Computed values

| compound | symmetry | method | remark | result | expt. |
|---|---|---|---|---|---|
| Sr2Nb2O7 | No. 36 | r2SCANh | - | high-frequency dielectric constant 4.15; lowest Γ-point optical vibrational wavenumber 50 1/cm; highest Γ-point phonon frequency including LO–TO splitting 885 1/cm | - |
| HfTe5 | No. 8 | r2SCAN and r2SCAN+rVV10 | - | high-frequency dielectric constant 22.1; ionic dielectric constant 58.1; refractive index 4.71; birefringence 2.796; sub-bandgap reflectance 0.422; electronic polarizability αe 40.7 Å³ per formula unit | - |
| AgGeF5 | C2/c | HSE06 hybrid DFT | - | high-frequency dielectric constant 2.20; refractive index 1.48; birefringence 0.011; sub-bandgap reflectance 0.038; electronic polarizability αe 6.77 Å³ per formula unit | - |
| Ba3TiO5 | I4/mcm | r2SCAN meta-GGA | has imaginary modes | high-frequency dielectric constant 3.90; refractive index 1.98; birefringence 0.021; sub-bandgap reflectance 0.107; electronic polarizability αe 18.6 Å³ per formula unit; largest ωLO among the polar modes 797 1/cm | - |
| Cd3O2Cl2 | No. 14 | HSE06 hybrid DFT | - | high-frequency dielectric constant 3.89; refractive index 1.97; birefringence 0.055; sub-bandgap reflectance 0.107; electronic polarizability αe 15.2 Å³ per formula unit | - |
| zinc-blende AlP | F-43m | RPBE | - | high-frequency dielectric constant 7.97 | electronic permittivity = 7.6 (zincblende, 300 K) |
| Sn2O(CN2) | Pccn | r2SCAN meta-GGA | - | high-frequency dielectric constant 5.66; ionic dielectric constant 29.1; refractive index 2.38; birefringence 0.272; sub-bandgap reflectance 0.167; electronic polarizability αe 14.9 Å³ per formula unit | - |
| AgNi2GaF8 | Cmmm | r2SCAN+U and HSE06 | - | high-frequency dielectric constant 2.43; ionic dielectric constant 5.07; refractive index 1.56; birefringence 0.043; sub-bandgap reflectance 0.048; electronic polarizability αe 11.3 Å³ per formula unit | - |
| AuSbF6 | No. 225 | r2SCAN meta-GGA | has imaginary modes | high-frequency dielectric constant 2.47; refractive index 1.57; birefringence 0.000; sub-bandgap reflectance 0.049; electronic polarizability αe 13.1 Å³ per formula unit; largest ωLO among the polar modes 645 1/cm | - |
| gillespite-type BaCrSi4O10 | - | r2SCAN+U and HSE06 | - | high-frequency dielectric constant 2.57; ionic dielectric constant 3.75; refractive index 1.60; birefringence 0.009; sub-bandgap reflectance 0.054; electronic polarizability αe 18.9 Å³ per formula unit | - |
| Ca4As2S | I-42d | r2SCAN meta-GGA | - | high-frequency dielectric constant 7.20; ionic dielectric constant 12.2; refractive index 2.68; birefringence 0.031; sub-bandgap reflectance 0.209; electronic polarizability αe 27.7 Å³ per formula unit | - |
| RbLaSe2 | R-3m | HSE06 hybrid DFT | - | high-frequency dielectric constant 4.67; refractive index 2.16; birefringence 0.247; sub-bandgap reflectance 0.135; electronic polarizability αe 17.7 Å³ per formula unit | - |
| MnFeGaO4 | No. 74 | HSE06 hybrid DFT | - | high-frequency dielectric constant 4.51; refractive index 2.12; birefringence 0.025; sub-bandgap reflectance 0.129; electronic polarizability αe 9.87 Å³ per formula unit | - |
| LiScAs2O7 | No. 5 | HSE06 hybrid DFT | - | high-frequency dielectric constant 3.05; refractive index 1.75; birefringence 0.016; sub-bandgap reflectance 0.074; electronic polarizability αe 13.3 Å³ per formula unit | - |
| In6WO12 | No. 148 | HSE06 hybrid DFT | - | high-frequency dielectric constant 4.45; lowest Γ-point optical vibrational wavenumber 87 1/cm; highest Γ-point phonon frequency including LO–TO splitting 839 1/cm | - |
| SnGeS3 | P21/c | r2SCAN and r2SCAN+rVV10 | - | high-frequency dielectric constant 7.18; ionic dielectric constant 20.1; refractive index 2.68; birefringence 0.228; sub-bandgap reflectance 0.208; electronic polarizability αe 19.7 Å³ per formula unit | - |
| AlS | No. 160 | r2SCAN meta-GGA | - | high-frequency dielectric constant 5.08; lowest Γ-point optical vibrational wavenumber 90 1/cm; highest Γ-point phonon frequency including LO–TO splitting 500 1/cm; average frequency ω_avg of the polar lattice vibrations 378 1/cm | - |
| Tl2ZnI4 | P21 | HSE06 hybrid DFT | - | high-frequency dielectric constant 4.82; refractive index 2.20; birefringence 0.052; sub-bandgap reflectance 0.140; electronic polarizability αe 36.2 Å³ per formula unit | - |
| KMgAs | P4/nmm | HSE06 hybrid DFT | - | high-frequency dielectric constant 5.92; refractive index 2.43; birefringence 0.280; sub-bandgap reflectance 0.174; electronic polarizability αe 11.7 Å³ per formula unit | - |
| WO2Cl2 | No. 26 | r2SCAN and r2SCAN+rVV10 | - | high-frequency dielectric constant 3.50; ionic dielectric constant 2.98; refractive index 1.87; birefringence 0.158; sub-bandgap reflectance 0.092; electronic polarizability αe 12.8 Å³ per formula unit | - |
| K2MoOCl5 | No. 62 | r2SCAN+U+rVV10 and HSE06 | - | high-frequency dielectric constant 2.96; ionic dielectric constant 3.76; refractive index 1.72; birefringence 0.043; sub-bandgap reflectance 0.070; electronic polarizability αe 20.7 Å³ per formula unit | - |
| ZnTa2N4 | No. 227 | r2SCAN meta-GGA | has imaginary modes | high-frequency dielectric constant 11.0; refractive index 3.32; birefringence 0.000; sub-bandgap reflectance 0.289; electronic polarizability αe 15.3 Å³ per formula unit; largest ωLO among the polar modes 627 1/cm | - |
| Ca2ZrO4 | P4122 | r2SCANh | - | high-frequency dielectric constant 3.37; lowest Γ-point optical vibrational wavenumber 95 1/cm; highest Γ-point phonon frequency including LO–TO splitting 675 1/cm | - |
| BaCaNiF6 | No. 163 | r2SCAN+U and HSE06 | - | high-frequency dielectric constant 2.08; ionic dielectric constant 7.72; refractive index 1.44; birefringence 0.012; sub-bandgap reflectance 0.033; electronic polarizability αe 9.53 Å³ per formula unit | - |